Computed values

crystal; space group; case; theory; result
monoclinic C12H14Br2I4N2Pb; P2_1/c; -; r2SCAN + SOC; "valence spin splitting 0.00 meV; valence spin splitting coefficient α 0.00 eV Å; conduction spin splitting 0.00 meV; conduction spin splitting coefficient α 0.00 eV Å"
rhombohedral Zn3InGaO6; R3m; F-for-O substitution (F_O), on the 3a site, fractional coordinates 0, 0, 0.57; DFT-HSE06; "transition level above valence band (+1/0) 2.77 eV; transition level below conduction band (+1/0) 0.03 eV"
L21 MnCo2Ge; -; -; DFT-PBEsol; lowest optical phonon at the zone centre (negative if imaginary) 223.6 cm⁻¹
tetragonal LuB2C2; P4/mbm; (001) facet, Lu termination above B2C2 and, on the other side, B2C2 termination above Lu; DFT-r2SCAN; "mean surface energy 1.78 J/m²; mean tensile surface stress averaged over directions 1.6 N/m"
inverse Heusler Fe2MnGa; -; -; DFT-r2SCAN; "states at the Fermi level per eV per atom of its element (Fe 3d) 0.37; states at the Fermi level per eV per atom of its element (Mn 3d) 0.31; states at the Fermi level per eV per atom of its element (Ga 4s) 0.041; states at the Fermi level per eV per atom of its element (Ga 4p) 0.22"
orthorhombic Y6CuAg5; Immm; -; DFT-r2SCAN; "electrons per atom (filled shells, Y 4d) 2.2; band centre from the Fermi level (filled shells, Y 4d) -1.89 eV; electrons per atom (filled shells, Cu 3d) 9.7; band centre from the Fermi level (filled shells, Cu 3d) -3.01 eV; electrons per atom (filled shells, Ag 4d) 9.7; band centre from the Fermi level (filled shells, Ag 4d) -5.26 eV"
monoclinic FeAu2InO6; C2/c; -; r2SCAN+U shifted to the HSE06 gap; "calculated onset above band gap 0.23 eV; onset of direct absorption at 10 per μm 3.40 eV; direct absorption at 589 nm 0.00 per μm; efficiency of an ideal solar cell 0.5 μm thick by direct absorption 11.0 %"
tetragonal Ba3GeO5; I4/mcm; -; DFT-r2SCAN; hole mass (in the ab plane) 0.93 m_e
tetragonal Ti2CoCu; P4/mmm; -; DFT-r2SCAN; "absorption of a small sphere in water (400 to 700 nm) 12 μm²/μm³; absorption of a small sphere in water (700 to 1350 nm) 7.8 μm²/μm³"
gamma-CsPbI3; Pnma; -2.4% uniaxial strain along [100], other dimensions held; DFT-r2SCAN; lowest optical phonon at the zone centre (negative if imaginary) 17.59 cm⁻¹
monoclinic Sr2AuP; P2_1/m; conduction-band electrons; HSE06 + SOC; "Seebeck coefficient at 600 K (doping 1e+18 per cm³) -552 μV/K; Seebeck coefficient at 600 K (doping 1e+19 per cm³) -355 μV/K; Seebeck coefficient at 600 K (doping 1e+20 per cm³) -170 μV/K; Seebeck coefficient at 600 K (doping 1e+21 per cm³) -81 μV/K"
CrNi2B4; Immm; -; DFT-r2SCAN; "shear modulus 153 GPa; Young's modulus 383 GPa; Poisson ratio 0.25; density 6.43 g/cm³; hydrostatic bulk modulus 254 GPa; universal anisotropy index 0.15"
AgTaP2O6(P2O7); P212121; -; DFT-r2SCAN; "energy above hull 0.0 meV/atom; cohesive energy 5.52 eV/atom; density 4.01 g/cm³; formation energy with spin-orbit coupling -2.289 eV/atom"
Ca2Hf3O8; C2/m; -; DFT-r2SCAN; "elastic constant (C11) 179 GPa; elastic constant (C12) 63.1 GPa; elastic constant (C13) 83.2 GPa; elastic constant (C22) 266 GPa; elastic constant (C23) 108 GPa; elastic constant (C33) 217 GPa"
orthorhombic MgGa2SnO6; Pna2_1; -; DFT-r2SCAN; volume 10.9 Å³/atom
PtIr7N16; P1; -; DFT-r2SCAN; magnetic moment 0.00 μB/atom